Computed values

Task: estimate the r2SCAN+rVV10 result for a TiSi2 (001) (Cmcm)/SrZn2As2 (10-11) junction (remark: this method failed a lab check: work of separation).
Answer: work of separation W_sep 1.02 J/m^2

Task: estimate the r2SCAN+U result for Ca2WMoO6 in P21/c.
Answer: largest magnetic moment from the spin density integrated over an atomic sphere 1.69 μB and energy by which the best altermagnetic configuration is favored over the best non-altermagnetic one -3.3 meV per magnetic atom

Task: estimate the r2SCAN+U result for NiAlCrO4 in P41, #76 (at 600 K).
Answer: a-axis phonon thermal conductivity κ_ph 4.6 W/m·K, κ_L along b 4.6 W/m·K and lattice part of the thermal conductivity along c 5.3 W/m·K

Q: What does HSE06 give for BaPaTaO6 in P-31c, #163?
A: The calculated band-gap energy is 5.32 eV.

Task: estimate the r²SCAN result for Ag3Au13 in Amm2, #38.
Answer: Fermi-level DOS projected onto Ag 4d orbitals (per eV per Ag atom) 0.039 and Fermi-level DOS projected onto Au 5d orbitals (per eV per Au atom) 0.076

Q: What does r²SCAN give for double perovskite Sr2GdNbO6 (at 300 K)?
A: The third-order force as a percentage of the second-order force for classical thermal displacements is 15, the four-phonon share of heat-carrying phonon scattering in per cent is 13 and the percentage of lattice thermal conductivity from wave-like tunnelling is 20.

Task: estimate the LDA result for a (0 0 1)-oriented NbPtSi surface in Pnma, #62 (11.0 Å film).
Answer: WF 4.51 eV

Task: estimate the derived from AMSET without the carriers' screening of phonons (r2SCAN's bands fitted to HSE06's, with spin-orbit coupling), and from the phonons' Boltzmann equation (r2SCAN+rVV10) result for stannite-type CuZn2InS4.
Answer: dimensionless figure of merit at 600 K, optimized over hole concentration, with the phonon thermal conductivity scaled from 300 K 0.149

Task: estimate the HSE06 result for Cs3Na3CdCl8 in R-3m.
Answer: calculated band-gap energy 5.36 eV

Task: estimate the r2SCAN+U+rVV10 result for Ni(NO3)2·6H2O in P-1, #2.
Answer: Curie–Weiss θ -0.58 K

Task: estimate the HSE06 result for BaSe2S in P-421m, #113.
Answer: calculated smallest direct band-gap energy E_g,dir 2.02 eV

Q: What does r2SCAN with HSE06 band edges give for Si on Mg's site in Mg2Si2AsP3 in C2 (in the growth that favours it most)?
A: The E_f(q = +2, E_F = E_VBM) is -0.79 eV, the E_f(q = +1, E_F = E_VBM) is 0.43 eV, the E_f(q = 0, E_F = E_VBM) is 1.99 eV and the E_f(q = -1, E_F = E_VBM) is 4.37 eV.

Task: estimate the r²SCAN result for LiSrHg2F8 in P-1, #2.
Answer: zz component of the Li electric-field-gradient tensor in its principal axis system -0.23 ×10²¹ V/m², Li-site field-gradient asymmetry parameter 0.56, unsigned quadrupole coupling constant (QCC) of Li 0.226 MHz, highest nuclear quadrupole resonance frequency of lithium 0.118 MHz, zz component of the Sr electric-field-gradient tensor in its principal axis system -1.40 ×10²¹ V/m² and Sr-site field-gradient asymmetry parameter 0.99

Task: estimate the r²SCAN result for Li4ZrS4 in C2/m, #12.
Answer: average electron effective mass 0.75 mₑ

Task: estimate the PBEsol result for BaSrTi2O6 (BST 50/50) in P4mm, #99 (+1.6% biaxial strain in the (001) plane).
Answer: ΔE vs. the undeformed cell 5.992 meV atom⁻¹ and mean in-plane stress σ_∥ (positive = tensile) 5.064 GPa

Task: estimate the r²SCAN result for Pt2Zn in P2/m, #10.
Answer: unscreened Drude plasma frequency ħω_p 6.33 eV, lowest principal unscreened plasma frequency 5.44 eV, lowest bulk plasmon energy 20.79 eV, −ε′/ε″ (633 nm) 0.41, solar energy absorption of an opaque layer 31 % and luminous transmittance T_lum for a 10 nm thin film 23 %

Q: What does r²SCAN give for Mg2Rh5SiP2 in P4/mbm, #127?
A: The optical absorption per unit volume of a small spherical particle in water between 400 and 700 nm is 17 μm²/μm³ and the optical absorption per unit volume of a small spherical particle in water between 700 and 1350 nm is 6.0 μm²/μm³.

Q: What does r²SCAN give for Hf3NbIn2 in Cmmm, #65?
A: The bulk modulus K is 119 GPa.

Q: What does r2SCAN+rVV10 with HSE06 band edges give for Mg replacing In in HgIn4P4S in R3m, #160 (site 3a at 0 0 0.6, in the growth that favours it most)?
A: The E_f(q = +1, E_F = E_VBM) is 2.61 eV, the E_f(q = 0, E_F = E_VBM) is 2.15 eV and the E_f(q = -1, E_F = E_VBM) is 2.19 eV.

Task: estimate the HSE06 result for Ti6O in P-31m (+2% uniaxial strain along [11-20]).
Answer: lowest zone-center optical phonon frequency (negative if imaginary) 172.2 1/cm

Task: estimate the r²SCAN result for W3MnB4 in Pmm2, #25.
Answer: bulk modulus K 318 GPa

Q: What does r2SCAN+rVV10 give for orthorhombic calcium dichloride in Pnnm, #58?
A: The unsigned quadrupole coupling constant (QCC) of Cl is 8.89 MHz and the highest nuclear quadrupole resonance frequency of chlorine is 4.57 MHz.

Task: estimate the r²SCAN result for MnIrSi in P-62m, #189.
Answer: magnetization M 1.32 μB per atom

Task: estimate the r²SCAN result for Ba2YK5S6 in C2/m.
Answer: average electron effective mass 0.55 mₑ

Task: estimate the EAM (force field) result for ZrCoNi in Cmcm, #63.
Answer: G_VRH 48.55 GPa, VRH Young's modulus 131.6 GPa, ν (Hill average) 0.355, polycrystalline P-wave velocity 5.138 km s⁻¹, S-wave velocity of the polycrystalline material 2.433 km s⁻¹ and Debye temperature from elastic constants 337.4 K

Q: What does r²SCAN give for YMn2Si2C in P4/mmm, #123?
A: The magnetization M is 0.00 μB per atom.

Task: estimate the HSE06 result for a Co interstitial in glassy O-Hf (33.3 at.% Hf, balance O) (mean over sites) (remark: this method missed its lab check; a learned potential made the glass; often inside a band).
Answer: vertical charge transition level above the VBM, charge +2 to +3 -0.04 eV and unrelaxed charge transition level, energy below E_CBM, +2 → +3 in the +2 geometry 5.70 eV

Q: What does r²SCAN give for Hf3Zr3AlSb2 in P-62m, #189?
A: The distance between the nearest zirconium and aluminum atoms is 2.71 Å, the distance between the nearest zirconium and antimony atoms is 2.92 Å and the distance between the nearest hafnium and aluminum atoms is 3.02 Å.

Task: estimate the r2SCAN with HSE06 band edges result for N-terminated diamond (001) covered by Ta5B6 (remark: this method failed its lab check).
Answer: electron Schottky barrier 3.70 eV and hole Schottky barrier 1.60 eV

Task: estimate the r2SCAN + spin-orbit coupling result for TiCrPt6 in P4/mmm.
Answer: spin-only magnetisation 0.32 T

Task: estimate the HSE06 result for NH4NO3 in P-421m, #113.
Answer: calculated smallest direct band-gap energy E_g,dir 5.62 eV and calculated energy gap including spin-orbit interaction 5.19 eV

Task: estimate the r²SCAN result for Bi4Ti3O12 in Cc (remark: signs depend on the cell's orientation).
Answer: piezoelectric stress constant (e31) 2.08 C/m2, piezoelectric stress constant (e32) 4.07 C/m2, piezoelectric stress constant (e33) 5.44 C/m2 and piezoelectric stress constant (e35) -0.35 C/m2